{"compound": "Na3Np3SnS8", "space_group": "R-3m", "method": "r²SCAN", "ΔEf [eV atom⁻¹]": -1.6}
{"compound": "β-Ga2O3(010) covered by titanium carbide", "method": "r2SCAN with HSE06 band edges", "remark": "this method failed its lab check", "Schottky barrier height for electrons [eV]": 0.77, "Schottky barrier height for holes [eV]": 3.41}
{"compound": "a-(La2O3)0.587(TiO2)0.413", "method": "r2SCAN+rVV10", "remark": "a learned potential made the glass; this method failed its lab check; its conductivities tend to be low", "Allen–Feldman thermal conductivity κAF at 300 K [W m⁻¹ K⁻¹]": 0.757, "300 K thermal diffusivity [mm²/s]": 0.344}
{"compound": "VOF3", "space_group": "P1", "method": "r2SCAN+rVV10", "conduction-band effective mass at 20° from [1−1−1] [m_e]": 16, "conduction-band effective mass at 32° from [11−1] [m_e]": 32}
{"compound": "UGe3S6", "space_group": "P21/m", "method": "r2SCAN+rVV10", "saturation magnetisation μ_0M_s [T]": 0.10}
{"compound": "wolframite-type ScTaO4", "space_group": "P2/c", "system": "-1.2% strain applied along the [010] axis", "method": "M06-HF", "calculated energy gap [eV]": 12.8}
{"compound": "cubic Lu2O3", "system": "temperature: 600 K", "method": "r²SCAN", "third- to second-order force ratio F3/F2 in percent at classical thermal displacements": 20, "percent 4-phonon contribution to τ⁻¹ of heat-carrying phonons": 5, "percentage contribution of tunneling to thermal conductivity": 16}
{"compound": "zinc oxide (0001) covered by potassium", "method": "r²SCAN", "interfacial energy γ [J m-2]": 0.19}
{"compound": "a-(SnO2)0.688(Ga2O3)0.131(In2O3)0.119(ZnO)0.062", "method": "r2SCAN with HSE06's shift", "remark": "a learned potential made the glass", "RI at 633 nm": 2.045}
{"compound": "Mg3NiAu4", "space_group": "P4/mmm", "method": "r²SCAN", "nickel 3d occupation number per atom": 9.0, "occupied Ni 3d band center relative to the Fermi level [eV]": -0.96, "gold 5d occupation number per atom": 9.8, "occupied Au 5d band center relative to the Fermi level [eV]": -5.00}
{"compound": "SrCaH4", "space_group": "P21/m", "method": "r²SCAN", "relative mass loss Δm/m0 for the first H2 release step [%]": 2.30}
{"compound": "KMgInBr6", "space_group": "P-31c", "method": "r2SCAN+rVV10", "potassium 3p occupation number per atom": 6.0, "normalized first moment of the occupied K 3p projected density of states about the VBM [eV]": -11.63, "indium 5s occupation number per atom": 0.9, "normalized first moment of the occupied In 5s projected density of states about the VBM [eV]": -5.37, "indium 5p occupation number per atom": 1.5, "bromine 4p occupation number per atom": 5.5}